At the GGA-PBEsol level, Ti(Ag) in chalcopyrite silver gallium ditelluride (1 in every 8 substituted) (remark: doubtful: the moment doesn't fit the electron count, so bands are partly filled on this k-mesh) shows a M_tot per cell of 2.777 Bohr magnetons and a largest local magnetic moment (spin contribution) of 1.482 Bohr magnetons. At the DFT-LDA level, As(Se) (next to 1 La, 3 Na and 2 Y) in Na2LaYSe4 (space group P2/m, No. 10) (1 in every 16 substituted) shows a M_tot per cell of 1 Bohr magnetons and a largest local magnetic moment (spin contribution) of 0.618 Bohr magnetons. At the GGA-PBEsol level, neutral v(Al) (site 3 of 3) in InGaAl3N5 (space group Cm, No. 8) (30-atom simulation cell) shows a M_tot per cell of 3 Bohr magnetons and a largest local magnetic moment (spin contribution) of 0.498 Bohr magnetons. At the PBEsol+D3 level, Ge(Al) in SrBi2Al2O7 (space group R32, No. 155) (1 in every 8 substituted) (remark: doubtful) shows a M_tot per cell of 0.500 Bohr magnetons and a largest local magnetic moment (spin contribution) of 0.067 Bohr magnetons. According to AM05, Sc(Ta) in lanthanum orthotantalate (space group Cmc21, No. 36) (1 in every 4 substituted) has a M_tot per cell of 2 Bohr magnetons and a largest local magnetic moment (spin contribution) of 0.574 Bohr magnetons. According to GGA-PBEsol, neutral v(O) (2-fold site) in CuTi2O5 (space group C2/c, No. 15) (32-atom simulation cell) has a M_tot per cell of 0.000 Bohr magnetons and a largest local magnetic moment (spin contribution) of 0.431 Bohr magnetons. According to HLE17, Si substituting for As in AsOF (space group Cc) (1 in 12) has a M_tot per cell of 1.001 Bohr magnetons. At the DFT-LDA level, Zr(In) (site 1 of 2) in ε-indium(II) selenide (1 in every 16 substituted) (remark: doubtful: the moment doesn't fit the electron count, so bands are partly filled on this k-mesh) shows a M_tot per cell of 0.767 Bohr magnetons and a largest local magnetic moment (spin contribution) of 0.513 Bohr magnetons. According to HSE03, neutral La(Zr) in LaZr2CrN4 (space group P21/m, No. 11) (32-atom simulation cell) has a M_tot per cell of 11.92 Bohr magnetons. At the r2SCAN+D4 level, C(N) (next to 4 In) in In4GaN5 (space group I-4, No. 82) (1 in every 15 substituted) (remark: doubtful: the moment doesn't fit the electron count, so bands are partly filled on this k-mesh) shows a M_tot per cell of 0.784 Bohr magnetons and a largest local magnetic moment (spin contribution) of 0.268 Bohr magnetons. According to HSE, neutral v(Cd) in CdHg2S3 (space group I-4m2, No. 119) (30-atom simulation cell) (remark: doubtful) has a M_tot per cell of 0.250 Bohr magnetons and a largest local magnetic moment (spin contribution) of 0.039 Bohr magnetons. According to MS-B86bl, Ca(W) in Ba2WO5 (space group Pnma, No. 62) (1 in every 4 substituted) has a M_tot per cell of 2.003 Bohr magnetons and a largest local magnetic moment (spin contribution) of 0.511 Bohr magnetons.